[DFT (PBEsol)] Mn2NiPt9 [P-3m1, no. 164]: wavenumber of the lowest-lying optical phonon at the Brillouin zone centre (negative if imaginary) = 74.08 cm⁻¹
[DFT (r2SCAN)] Sn3N4 [Pnma]: wavenumber of the lowest-lying optical phonon at the Brillouin zone centre (negative if imaginary) = -76.15 cm⁻¹
[DFT (r2SCAN)] Ruddlesden-Popper Ba2SnO4 [I4/mmm, no. 139], under biaxial strain of -0.8% in the (001) plane: wavenumber of the lowest-lying optical phonon at the Brillouin zone centre (negative if imaginary) = 92.85 cm⁻¹, average high-frequency dielectric constant = 3.987, zero-frequency electronic refractive index (directional average) = 1.997, double refraction (ne − no) = 0.025
[SevenNet-l3i5 (machine-learned potential)] Si4GeSn3 [Cm, no. 8], ε_[100] = -2%, uniaxial: wavenumber of the lowest-lying optical phonon at the Brillouin zone centre (negative if imaginary) = 72.48 cm⁻¹
[DFT (r2SCAN)] Pd5Li [Cmmm, no. 65]: wavenumber of the lowest-lying optical phonon at the Brillouin zone centre (negative if imaginary) = 113.8 cm⁻¹
[DFT (r2SCAN)] BiGaSO6 [P312, no. 149]: wavenumber of the lowest-lying optical phonon at the Brillouin zone centre (negative if imaginary) = 79.12 cm⁻¹, average high-frequency dielectric constant = 4.742, zero-frequency electronic refractive index (directional average) = 2.178, double refraction (ne − no) = 0.059
[hybrid DFT (HSE06)] AlB2-type TiB2, under biaxial strain of -1.2% in the (10-10) plane: wavenumber of the lowest-lying optical phonon at the Brillouin zone centre (negative if imaginary) = 548.7 cm⁻¹
[DFT (PBEsol)] Al2Te3 [I4_1md, no. 109]: wavenumber of the lowest-lying optical phonon at the Brillouin zone centre (negative if imaginary) = 29.93 cm⁻¹, isotropic average of the lattice thermal conductivity tensor at 300 K = 0.858 W/m-K, lattice thermal conductivity perpendicular to the c axis at 300 K = 0.904 W/m-K, lattice thermal conductivity κL along c at 300 K = 0.765 W/m-K, lattice thermal conductivity (κxx + κyy + κzz)/3 at 300 K with one isotope per element = 0.868 W/m-K
[DFT (PBEsol)] Ta5W [P-3m1, no. 164]: wavenumber of the lowest-lying optical phonon at the Brillouin zone centre (negative if imaginary) = 104.7 cm⁻¹
[hybrid DFT (HSE06)] In3Ga4P6As [R3m, no. 160], under biaxial strain of -3% in the (0001) plane: wavenumber of the lowest-lying optical phonon at the Brillouin zone centre (negative if imaginary) = 35.53 cm⁻¹
[hybrid DFT (HSE06)] SrGa4O7 [C2/c, no. 15], ε_[001] = +0.8%, uniaxial: wavenumber of the lowest-lying optical phonon at the Brillouin zone centre (negative if imaginary) = 76.78 cm⁻¹
[MACE-MPA-0 (machine-learned potential)] YAu2Cu3O6 [C2/m]: wavenumber of the lowest-lying optical phonon at the Brillouin zone centre (negative if imaginary) = 45.63 cm⁻¹